Simulation summary

InTaO₃ (No. 227); r2SCAN; formation energy per atom -2.44 eV atom⁻¹
Y₂Ag₂Te₃S (No. 8); r2SCAN; powder SHG coefficient 50.8 pm/V; maximum SHG coefficient d for parallel pump and harmonic polarizations 75.2 pm/V; Miller δ 0.085 pm/V
Hf3Pd2CuAl3 (P-62m); r2SCAN; rigidity modulus 53.2 GPa; Young's modulus 143 GPa; Poisson's ratio (μ) 0.34; mass per unit volume 9.74 g/cc; K 147 GPa; universal anisotropy factor AU 6.5
m-hafnium oxide, S_O-Nᵢ; PBE0 (remark: S_O–N_i(+6) may not be converged; S_O–N_i can rearrange into a lower defect; N_i can rearrange into a lower defect; a level of S_O–N_i may be missing); binding energy Eb (energy cost of separating the pair) for S_O⁴⁺ + Nᵢ²⁺ → (S_O-Nᵢ)⁶⁺ -0.94 eV
Sc2NbAlC (P4/mmm); LDA; electronic density of states near the Fermi level (within about 0.2 eV) 0.553 states/eV per atom
BaSrCdSb2 (Cmc21); r2SCAN+rVV10; calculated smallest direct gap 0.92 eV; calculated SOC-corrected band gap 0.57 eV
alunite (KAl₃(SO₄)₂(OH)₆); revTPSS; polycrystalline shear modulus G 45.9 GPa; tensile modulus (isotropic) 107 GPa; Poisson's ratio (polycrystalline average) 0.166; C11 172 GPa; C12 41.5 GPa; C13 17.5 GPa
scandium(III) sulfide (Sc₂S₃) (No. 12), Sᵢ defect, growth conditions giving the lowest defect formation energy; r2SCAN with HSE06 band edges; formation energy in the +2 charge state with the Fermi level at the valence band maximum 0.85 eV; formation energy in the +1 charge state with the Fermi level at the valence band maximum 1.01 eV; formation energy in the 0 charge state with the Fermi level at the valence band maximum 1.30 eV
Y6Ag16Al7 (Fm-3m); r2SCAN; formation energy per atom -0.35 eV atom⁻¹
CuAl₂(SeO₃)₄ (No. 14); r2SCAN+U+rVV10; ΔE_hull 5 meV atom⁻¹; mass per unit volume 4.20 g/cc
sapphire (alumina); revPBE+D3; C33 466 GPa; C44 143 GPa; C66 156 GPa [expt.: C33 498 GPa (trigonal, single crystal, 298 K, adiabatic), C44 146 GPa (sapphire, 293 K), C66 167.2 GPa (trigonal (rhombohedral), single crystal)]
Au₄CoGa (No. 65); MACE-MPA-0 (machine-learned potential) (remark: without LO-TO splitting); top zone-centre optical mode 169 cm⁻¹
K₅LiSbAs (No. 160); PBEsol (remark: doubtful); directionally averaged hole effective mass (harmonic mean) 1.316 m_e
PtO₂(O₂) (No. 12); r2SCAN+rVV10; ΔE_hull 55 meV atom⁻¹; cohesive energy 3.88 eV atom⁻¹; mass per unit volume 6.56 g/cc; SOC-corrected formation energy -0.391 eV atom⁻¹
La₂B₄O₉(010) (No. 2); r2SCAN; surface formation energy 0.83 J m⁻²
Cr3Si-type trimolybdenum silicide; PBEsol; a 4.861 angstrom [expt.: a = 4.89 Å (cubic)]
CuAsO₄ (No. 12), Oᵢ defect; r2SCAN+rVV10 with HSE06 band edges; ε(+/0) − Ev 1.35 eV; Ec − ε(+/0) 0.80 eV
cubic sodium tetraselenophosphate; r2SCAN + SOC; undoped electrical conductivity over relaxation time at 900 K 0.00066 ×10¹⁸ per Ω m s
Cd₂SiTe₄ (No. 121); PET-MAD-S 1.6+D3(BJ) (machine-learned potential); lowest ω_opt(Γ) (< 0 if imaginary) 41.05 cm⁻¹
LaSc₅Sb₆ (No. 12); r2SCAN+rVV10; N(EF) including spin-orbit coupling 0.14 per eV per atom
Si-terminated 312 MAX-type Ti₃SiC₂(0001)–Pt(111) interface; r2SCAN+rVV10 (remark: this method failed its lab check); interface separation energy 4.90 J m⁻²; contact angle 0 °
Sr3GeI8 (C222); r2SCAN+rVV10; ΔE_hull 47 meV atom⁻¹; cohesive energy 3.28 eV atom⁻¹; mass per unit volume 4.18 g/cc; SOC-corrected formation energy -1.471 eV atom⁻¹
V5Fe (Cmmm); HSE06 (remark: without LO-TO splitting); top zone-centre optical mode 330 cm⁻¹
Rb₇TeCl₅ (No. 63); r2SCAN+rVV10; formation energy per atom -2.00 eV atom⁻¹
monoclinic yttrium niobate, Mo_Y defect, substituted fraction x = 1/4; r2SCAN; a 7.012 angstrom; unit-cell edge length b 10.99 angstrom; cell length c 5.012 angstrom; mean dopant-site bond length (CN = 8) 2.350 angstrom; volume change per atom -1.717 %
ScAl₂N₃ (No. 119), -1.5% uniaxial deformation along [100]; r2SCAN; energy difference ΔE with respect to the unstrained lattice 2.284 meV atom⁻¹; uniaxial stress (tension positive) -4.039 GPa
RbTmS2 (R-3m); r2SCAN+rVV10; ΔE(VB1–VB2) 0.00 eV
Rb₃Ru₂Br₉ (No. 194); r2SCAN+rVV10; ΔE_hull 0.0 meV atom⁻¹; cohesive energy 3.21 eV atom⁻¹; mass per unit volume 4.71 g/cc
BaPd5In2 (Immm); r2SCAN; density of states at the Fermi level 0.33 per eV per atom
Ag₆W₃O₈(TeO₃)₄ (No. 15), F_O defect, Wyckoff position 8f (0.08, 0.12, 0.95); r2SCAN with HSE06 band edges; ε(+/-) − Ev 2.57 eV; Ec − ε(+/-) 1.32 eV
KPt₆TlB₂ (No. 191); r2SCAN+rVV10; calculated band gap 0.00 eV
Ga₂Se₂S (No. 9), at 300 kelvin; r2SCAN; a-axis lattice thermal conductivity 3.8 W/mK; phonon thermal conductivity along b 3.3 W/mK; c-axis phonon thermal conductivity kph 5.3 W/mK